Simulation summary

Q: What does r2SCAN+rVV10 give for amorphous SiO₂-CaO-ZnO-B₂O₃ (14.8 mol% CaO, 12.7 mol% ZnO and 5.8 mol% B₂O₃, balance SiO₂) (remark: a learned potential made the glass)?
A: The vibrational entropy at 300 K is 1.92 k_B per atom and the zero-point energy is 97.6 meV/atom.

Q: What does r²SCAN give for Sc2Pd6B (space group P4/mmm)?
A: The energy above hull is 50 meV/atom, the cohesive energy is 5.07 eV/atom, the states at Fermi level is 0.46 per eV per atom, the unenhanced Sommerfeld coefficient is 9.81 mJ/(mol K²) and the density is 9.03 g/cm³.

Q: What does r2SCAN, quasi-harmonic to first order, at constant pressure, with the electrons' part, if any give for ZrTaN (space group P4/nmm)?
A: The heat capacity at constant pressure at 300 K by r2SCAN is 65.1 J/(mol K).

Task: estimate the r²SCAN result for Al1 Cu1 (space group Cmcm).
Answer: energy above hull 54 meV/atom, cohesive energy 3.93 eV/atom, states at Fermi level 0.24 per eV per atom, unenhanced Sommerfeld coefficient 1.12 mJ/(mol K²) and density 5.65 g/cm³
When Al1 Cu1 (body-centered orthorhombic) is measured, the density is 5.13 g/cm³.

Q: What does r²SCAN give for Mg4 Ru1 Y1 (space group Cmmm)?
A: The energy above hull is 20 meV/atom, the cohesive energy is 3.00 eV/atom, the states at Fermi level is 0.45 per eV per atom, the unenhanced Sommerfeld coefficient is 6.36 mJ/(mol K²) and the density is 3.69 g/cm³.

Q: What does r²SCAN give for Au1 Cu1 Sc2 Sn2 (space group Pm)?
A: The energy above hull is 11 meV/atom, the cohesive energy is 4.37 eV/atom, the states at Fermi level is 0.10 per eV per atom, the unenhanced Sommerfeld coefficient is 1.38 mJ/(mol K²), the density is 7.66 g/cm³ and the formation energy with spin-orbit coupling is -0.735 eV/atom.

Task: estimate the PBEsol+DMFT result for Pt3 Ti2 W1 (space group P3m1).
Answer: electronic heat capacity coefficient γ 22.470 mJ/(mol K²)

Task: estimate the PBEsol+DMFT result for Ta3W4Ti (space group Pmm2).
Answer: electronic heat capacity coefficient γ 17.528 mJ/(mol K²)

Q: What does r²SCAN give for Ca3Cu2Si3 (space group Cmcm)?
A: The energy above hull is 17 meV/atom, the cohesive energy is 3.97 eV/atom, the states at Fermi level is 0.43 per eV per atom, the unenhanced Sommerfeld coefficient is 8.16 mJ/(mol K²) and the density is 3.29 g/cm³.

Task: estimate the r²SCAN result for Cu1 Ga2 Rh4 V1 (space group P4/mmm).
Answer: energy above hull 0.0 meV/atom, cohesive energy 5.06 eV/atom, states at Fermi level 0.37 per eV per atom, unenhanced Sommerfeld coefficient 6.96 mJ/(mol K²) and density 10.38 g/cm³

Task: estimate the r2SCAN+rVV10 result for amorphous Si₀.₉₃N₀.₀₇ (ρ = 2.264 g/cm³) (remark: a learned potential made the glass).
Answer: vibrational entropy at 300 K 2.38 k_B per atom and zero-point energy 62.5 meV/atom

Task: estimate the r2SCAN+rVV10 result for Bi3 Sb2 (space group Cm).
Answer: cohesive energy 2.65 eV/atom, states at Fermi level 0.03 per eV per atom, unenhanced Sommerfeld coefficient 0.35 mJ/(mol K²), density 8.58 g/cm³ and formation energy with spin-orbit coupling 0.019 eV/atom

Q: What does r²SCAN give for PbHgHF6 (space group P1)?
A: The energy above hull is 80 meV/atom, the cohesive energy is 3.06 eV/atom, the states at Fermi level is 0.13 per eV per atom, the unenhanced Sommerfeld coefficient is 2.70 mJ/(mol K²), the density is 6.93 g/cm³ and the formation energy with spin-orbit coupling is -1.807 eV/atom.

Task: estimate the PBEsol+DMFT result for Co1 Rh3 Se8 (space group R3̄m).
Answer: electronic heat capacity coefficient γ 16.20 mJ/(mol K²)

Task: estimate the r2SCAN+rVV10 result for La6Ge2BiTe3 (space group C2/m).
Answer: energy above hull 3 meV/atom, cohesive energy 5.17 eV/atom, states at Fermi level 0.24 per eV per atom, unenhanced Sommerfeld coefficient 6.7 mJ/(mol K²), density 6.50 g/cm³ and formation energy with spin-orbit coupling -1.538 eV/atom

Q: What does r²SCAN give for Au1 Np1 S5 Sr2 (space group Cmc2₁)?
A: The energy above hull is 77 meV/atom, the cohesive energy is 4.59 eV/atom, the states at Fermi level is 0.23 per eV per atom, the unenhanced Sommerfeld coefficient is 4.95 mJ/(mol K²), the density is 5.88 g/cm³ and the formation energy with spin-orbit coupling is -1.648 eV/atom.

Q: What does r²SCAN give for Ba3MgRh2O9 (space group P63/mmc)?
A: The energy above hull is 0.0 meV/atom, the cohesive energy is 5.06 eV/atom, the states at Fermi level is 0.26 per eV per atom, the unenhanced Sommerfeld coefficient is 9.0 mJ/(mol K²) and the density is 6.42 g/cm³.

Q: What does r2SCAN, harmonic, at constant volume give for Hf3 K2 O8 (space group P2₁/m)?
A: The harmonic heat capacity at 298 K by r2SCAN is 259 J/(mol K).

Task: estimate the r2SCAN+rVV10 result for La4N2Te3 (space group Pnma).
Answer: isochoric heat capacity (50 K) 90.9 J/(mol K), isochoric heat capacity (100 K) 149.4 J/(mol K), isochoric heat capacity (200 K) 190.8 J/(mol K), isochoric heat capacity (298 K) 207.0 J/(mol K), isochoric heat capacity (600 K) 219.6 J/(mol K) and isochoric heat capacity (1000 K) 222.3 J/(mol K)

Q: What does r²SCAN give for Al2 Sr3 (space group Cmmm)?
A: The energy above hull is 46 meV/atom, the cohesive energy is 2.68 eV/atom, the states at Fermi level is 0.91 per eV per atom, the unenhanced Sommerfeld coefficient is 10.75 mJ/(mol K²) and the density is 2.74 g/cm³.

Task: estimate the r²SCAN result for PtCu2Zn3 (space group P-3m1).
Answer: energy above hull 21 meV/atom, cohesive energy 3.27 eV/atom, states at Fermi level 0.27 per eV per atom, unenhanced Sommerfeld coefficient 3.84 mJ/(mol K²), density 10.92 g/cm³ and formation energy with spin-orbit coupling -0.273 eV/atom

Q: What does r²SCAN give for Y2Ni3P (space group Fmmm)?
A: The energy above hull is 94 meV/atom, the cohesive energy is 5.03 eV/atom, the states at Fermi level is 0.46 per eV per atom, the unenhanced Sommerfeld coefficient is 6.54 mJ/(mol K²) and the density is 6.28 g/cm³.

Task: estimate the r²SCAN result for eta carbide (Fe₂C).
Answer: vibrational entropy (50 K) 2.4 J/(mol K), vibrational entropy (100 K) 13.5 J/(mol K), vibrational entropy (200 K) 39.0 J/(mol K), vibrational entropy (298 K) 60.3 J/(mol K), vibrational entropy (600 K) 105.6 J/(mol K) and vibrational entropy (1000 K) 142.2 J/(mol K)

Q: What does r²SCAN give for Sc3Pd4Al2 (space group P-3m1)?
A: The energy above hull is 66 meV/atom, the cohesive energy is 4.83 eV/atom, the states at Fermi level is 0.57 per eV per atom, the unenhanced Sommerfeld coefficient is 12.15 mJ/(mol K²) and the density is 6.81 g/cm³.